Calculated properties

* Sc<sub>2</sub>Au<sub>2</sub>Bi (P4/mbm): r2SCAN bulk elastic modulus 94 GPa